Calculated properties

According to r2SCAN, Lu₃CSb [Pm3̄m] has a volume of the unit cell of 104.9 Å³ and a number of formula units Z of 1.